The 99Ru Mössbauer spectrum of K2RuBr6 (C2/m) was studied in r2SCAN+rVV10, where its δ_IS (Ru, rel. to Ru metal) equals -0.47 mm/s, its eQV_zz(Ru) equals 1.51 mm/s, its zz component of the Ru electric-field-gradient tensor in its principal axis system equals 19.5 ×10²¹ V/m² and its electric field gradient asymmetry η at the ruthenium nucleus equals 0.23.

Within DFT-r2SCAN, the 99Ru Mössbauer spectrum of CsTlRuF6 (Imm2) is found to have a δ_IS (Ru, rel. to Ru metal) of -0.32 mm/s, an eQV_zz(Ru) of 1.66 mm/s, a zz component of the Ru electric-field-gradient tensor in its principal axis system of 21.5 ×10²¹ V/m² and an electric field gradient asymmetry η at the ruthenium nucleus of 0.09.

The 99Ru Mössbauer spectrum of CaRuSi3 (I4mm) was studied in DFT-r2SCAN, where its δ_IS (Ru, rel. to Ru metal) equals -0.11 mm/s, its eQV_zz(Ru) equals -0.28 mm/s, its zz component of the Ru electric-field-gradient tensor in its principal axis system equals -3.56 ×10²¹ V/m² and its electric field gradient asymmetry η at the ruthenium nucleus equals 0.00.

Within DFT-r2SCAN, 99Ru Mössbauer spectroscopy of NbRu2Ti (No. 225) is found to have a δ_IS (Ru, rel. to Ru metal) of 0.02 mm/s and an eQV_zz(Ru) of 0.00 mm/s.

Within DFT-r2SCAN, 99Ru Mössbauer spectroscopy of Ge13Ru4Y3 (No. 223) is found to have a δ_IS (Ru, rel. to Ru metal) of -0.35 mm/s, an eQV_zz(Ru) of 0.21 mm/s, a zz component of the Ru electric-field-gradient tensor in its principal axis system of 2.67 ×10²¹ V/m² and an electric field gradient asymmetry η at the ruthenium nucleus of 0.00.

99Ru Mössbauer spectroscopy of La2O2P2RhRu (No. 115) was studied in DFT-r2SCAN, where its δ_IS (Ru, rel. to Ru metal) equals -0.38 mm/s.

99Ru Mössbauer spectroscopy of Nb4RuTa3 (No. 123) was studied in DFT-r2SCAN, where its δ_IS (Ru, rel. to Ru metal) equals -0.02 mm/s, its eQV_zz(Ru) equals -0.54 mm/s, its zz component of the Ru electric-field-gradient tensor in its principal axis system equals -7.01 ×10²¹ V/m² and its electric field gradient asymmetry η at the ruthenium nucleus equals 0.00.

99Ru Mössbauer spectroscopy of BGa2Ru2Sr (No. 123) was studied in DFT-r2SCAN, where its δ_IS (Ru, rel. to Ru metal) equals -0.35 mm/s, its eQV_zz(Ru) equals -0.57 mm/s, its zz component of the Ru electric-field-gradient tensor in its principal axis system equals -7.37 ×10²¹ V/m² and its electric field gradient asymmetry η at the ruthenium nucleus equals 0.97.

99Ru Mössbauer spectroscopy of Hf8RuTe6 (No. 59) was studied in DFT-r2SCAN, where its δ_IS (Ru, rel. to Ru metal) equals 0.31 mm/s, its eQV_zz(Ru) equals 0.81 mm/s, its zz component of the Ru electric-field-gradient tensor in its principal axis system equals 10.4 ×10²¹ V/m² and its electric field gradient asymmetry η at the ruthenium nucleus equals 0.11.

99Ru Mössbauer spectroscopy of FeHf2Ru (No. 123) was studied in DFT-r2SCAN, where its δ_IS (Ru, rel. to Ru metal) equals 0.06 mm/s and its eQV_zz(Ru) equals 0.00 mm/s.

99Ru Mössbauer spectroscopy of CoRu2Ta (No. 123) was studied in DFT-r2SCAN, where its δ_IS (Ru, rel. to Ru metal) equals 0.04 mm/s.

99Ru Mössbauer spectroscopy of RuS4Y6 (No. 63) was studied in DFT-r2SCAN, where its δ_IS (Ru, rel. to Ru metal) equals 0.05 mm/s, its eQV_zz(Ru) equals -0.98 mm/s, its zz component of the Ru electric-field-gradient tensor in its principal axis system equals -12.6 ×10²¹ V/m² and its electric field gradient asymmetry η at the ruthenium nucleus equals 0.10.

99Ru Mössbauer spectroscopy of MgNd4Ru (No. 216) was studied in DFT-r2SCAN, where its δ_IS (Ru, rel. to Ru metal) equals 0.19 mm/s, its eQV_zz(Ru) equals 0.52 mm/s, its zz component of the Ru electric-field-gradient tensor in its principal axis system equals 6.72 ×10²¹ V/m² and its electric field gradient asymmetry η at the ruthenium nucleus equals 0.00.

99Ru Mössbauer spectroscopy of As2MnRbRu (No. 119) was studied in DFT-r2SCAN, where its δ_IS (Ru, rel. to Ru metal) equals -0.38 mm/s, its eQV_zz(Ru) equals -0.15 mm/s, its zz component of the Ru electric-field-gradient tensor in its principal axis system equals -1.96 ×10²¹ V/m² and its electric field gradient asymmetry η at the ruthenium nucleus equals 0.00.

Within DFT-r2SCAN, 99Ru Mössbauer spectroscopy of AgRu2Y4 (No. 166) is found to have a δ_IS (Ru, rel. to Ru metal) of 0.18 mm/s, an eQV_zz(Ru) of 0.08 mm/s, a zz component of the Ru electric-field-gradient tensor in its principal axis system of 1.05 ×10²¹ V/m² and an electric field gradient asymmetry η at the ruthenium nucleus of 0.00.